{"formula": "UCoP2", "sg": "P4/nmm, no. 129", "xc": "r²SCAN", "magnetic moment [μB/formula unit]": 2.37}
{"formula": "LiRuF6", "sg": "R-3, no. 148", "xc": "r²SCAN", "magnetic moment [μB/formula unit]": 0.00}
{"formula": "BaCuCrTe3", "sg": "Cmcm, no. 63", "xc": "r²SCAN", "remark": "the magnetic order is undecided", "magnetic moment [μB/formula unit]": 3.04}
{"formula": "Y2Cr3Sn5", "sg": "Pmmn, no. 59", "xc": "r²SCAN", "magnetic moment [μB/formula unit]": 3.53}
{"formula": "AlCoNiAg", "sg": "Pmmm, no. 47", "xc": "GGA-PBEsol", "remark": "another spin order may be lower", "magnetic moment [μB/formula unit]": 0.92}
{"formula": "Fe4Al3Ge", "sg": "I4/mmm, no. 139", "xc": "r²SCAN", "magnetic moment [μB/formula unit]": 0.00}
{"formula": "HfTiSe3", "sg": "Pbcn", "xc": "r²SCAN+rVV10", "magnetic moment [μB/formula unit]": 0.00}
{"formula": "RuSi4P4", "sg": "C2, no. 5", "xc": "r²SCAN", "magnetic moment [μB/formula unit]": 0.00}
{"formula": "In2Ta3HSe6", "sg": "P-3c1, no. 165", "xc": "r²SCAN+rVV10", "magnetic moment [μB/formula unit]": 0.00}
{"formula": "BaFeF4", "sg": "Cmc2_1, no. 36", "xc": "r²SCANh", "remark": "in its own antiferromagnetic order", "magnetic moment [μB/formula unit]": 0.00}
{"formula": "NaAgAl", "sg": "Cmcm, no. 63", "xc": "r²SCAN", "magnetic moment [μB/formula unit]": 0.00}
{"formula": "LaPdSb", "sg": "F-43m, no. 216", "xc": "r²SCAN+rVV10", "magnetic moment [μB/formula unit]": 0.00}
{"formula": "Ba7SrW8O32", "sg": "I-4", "xc": "B3LYP", "magnetic moment [μB/formula unit]": 0.00}
{"formula": "MoTlOCl4", "sg": "C2, no. 5", "xc": "optB86b-vdW+U", "remark": "another spin order may be lower", "magnetic moment [μB/formula unit]": 1.00}
{"formula": "AgTe", "sg": "Pbca, no. 61", "xc": "r²SCAN+rVV10", "magnetic moment [μB/formula unit]": 0.00}
{"formula": "Sr3HfRu2O9", "sg": "P-3m1, no. 164", "xc": "r²SCAN", "remark": "another spin order may be lower", "magnetic moment [μB/formula unit]": 4.00}
{"formula": "CsAgFeF6", "sg": "P4/nmm, no. 129", "xc": "r²SCAN+U", "magnetic moment [μB/formula unit]": 0.00}
{"formula": "LaNiC", "sg": "P4_2/mmc, no. 131", "xc": "r²SCAN", "magnetic moment [μB/formula unit]": 0.00}
{"formula": "Sr2BiFeO6", "sg": "P2_1/m, no. 11", "xc": "r²SCAN+U", "magnetic moment [μB/formula unit]": 0.00}
{"formula": "monoclinic Nb6C5", "sg": "C2/m, no. 12", "xc": "r²SCAN", "magnetic moment [μB/formula unit]": 0.00}
{"formula": "Hf2NbSi2", "sg": "P4/mbm", "xc": "r²SCAN", "magnetic moment [μB/formula unit]": 0.00}
{"formula": "Ta4Nb4CoRu", "sg": "Cmmm, no. 65", "xc": "LDA", "magnetic moment [μB/formula unit]": 0.00}
{"formula": "CsNa2BP2", "sg": "R-3m, no. 166", "xc": "r²SCAN+rVV10", "magnetic moment [μB/formula unit]": 0.00}
{"formula": "Ag2Al2Te3S", "sg": "C2", "xc": "r²SCAN+rVV10", "magnetic moment [μB/formula unit]": 0.00}
{"formula": "CaNi3Se4", "sg": "Cmcm, no. 63", "xc": "r²SCAN", "magnetic moment [μB/formula unit]": 0.00}
{"formula": "germanium monotelluride", "sg": "Pnma, no. 62", "xc": "optB88-vdW", "magnetic moment [μB/formula unit]": 0.00}
{"formula": "Fe2CoPt", "sg": "I4/mmm, no. 139", "xc": "WC", "magnetic moment [μB/formula unit]": 7.26}
{"formula": "LuBiO3", "sg": "Pna2_1, no. 33", "xc": "r²SCAN", "magnetic moment [μB/formula unit]": 0.00}
{"formula": "gamma′-tetracobalt nitride", "xc": "LDA", "magnetic moment [μB/formula unit]": 6.06}
{"formula": "monoclinic digallium triselenide", "xc": "r²SCAN", "magnetic moment [μB/formula unit]": 0.00}
{"formula": "LuMn4FeAl7", "sg": "Imm2, no. 44", "xc": "GGA-PBE", "magnetic moment [μB/formula unit]": 0.00}
{"formula": "MgNd2Ni2", "sg": "P4/mbm, no. 127", "xc": "LDA+U", "remark": "other calculations of this phase find no net moment", "magnetic moment [μB/formula unit]": 6.30}